Simulation summary

According to DFT-r2SCAN, Ba4SrCa5 [P4/mmm] has a cohesive energy of 1.99 eV/atom and a density of 2.59 g/cm³. At the r2SCAN with spin–orbit coupling level, selenium disulfide (SeS$_{2}$) [P1] shows a r2SCAN gap with the coupling of 1.43 eV. According to r2SCAN+rVV10, CeSr2Tl3Se6 [C2/m, No. 12] has a field gradient Vzz (Sr) of 2.32 ×10²¹ V/m², a field gradient's asymmetry (Sr) of 0.19, a quadrupole coupling size (Sr) of 17.1 MHz and a highest NQR line (Sr) of 2.85 MHz. According to r2SCAN and r2SCAN+rVV10, AgAlSiTe$_{4}$ [I-4] has an electronic permittivity of 8.69, an ionic permittivity of 1.76, a refractive index of 2.95, a birefringence of 0.003, a reflectance below the gap of 0.243 and an electronic polarisability of 36.5 Å³ per formula unit. According to r2SCAN+U, cesium thallium uranium chloride (Cs$_{2}$TlUCl$_{6}$) [Pmmn] has an energy of formation of -2.06 eV/atom. At the PBE0 level, potassium lithium zinc sulfide (KLiZnS$_{2}$) [I-4m2] shows a calculated band gap of 4.38 eV. At the DFT-HSE06 level, K$_{2}$GeBr$_{2}$Cl$_{2}$ [I4/mmm] shows a calculated band gap of 1.93 eV. At the DFT-r2SCAN level, intermetallic La$_{2}$RuAuIn [P2$_{1}$/m] shows a mean Bader basin volume (La) of 23.7 Å³, a mean Bader basin volume (Ru) of 24.0 Å³, a mean Bader basin volume (Au) of 32.2 Å³ and a mean Bader basin volume (In) of 25.0 Å³. According to r2SCAN+U, Ca2NiWO6 [P21/c] has an energy of formation of -2.63 eV/atom. According to DFT-r2SCAN, scandium magnesium cobalt carbide (Sc$_{2}$MgCoC) [P4/mmm] has a reflectance (450 nm) of 51 %, a reflectance (550 nm) of 46 %, a reflectance (633 nm) of 47 % and a reflectance (650 nm) of 47 %. According to DFT-r2SCAN, intermetallic SrNi$_{2}$Ga$_{2}$ [P4/nmm] (remark: metallic, and in good metals electrons carry most of the heat) has a bulk over shear modulus of 3.19, a longitudinal sound speed of 4.32 km/s, a transverse sound speed of 2.03 km/s, a mean sound speed of 2.29 km/s, a Debye temperature of 262 K and a minimum lattice thermal conductivity of 0.69 W/(m K). According to Stillinger-Weber (force field), HgCd$_{4}$Se$_{2}$Te$_{3}$ [R3m] (remark: without LO-TO splitting) has a top optical phonon of 242 cm-1. According to r2SCAN+rVV10, C10H11NO2 [P21] has an elastic constant (C44) of 6.9 GPa, an elastic constant (C55) of 9.6 GPa, an elastic constant (C66) of 8.8 GPa, an elastic constant (C15) of -1.0 GPa, an elastic constant (C25) of -0.7 GPa and an elastic constant (C35) of 1.3 GPa. At the DFT-r2SCAN level, the (100) surface of Mn4Ni3As4 [P-43m] shows a work function of 4.08 eV. According to DFT-r2SCAN, europium gold aluminum silicide (Eu$_{2}$Au$_{3}$Al$_{4}$Si$_{2}$) [Cmmm] has a field gradient Vzz (Eu) of 5.03 ×10²¹ V/m², a quadrupole coupling size (Eu) of 110 MHz, a highest NQR line (Eu) of 32.9 MHz and a field gradient Vzz (Si) of 2.74 ×10²¹ V/m². According to DFT-HSE06, iron tantalum telluride (FeTaTe$_{4}$) [C2/m] has a calculated band gap of 0.00 eV.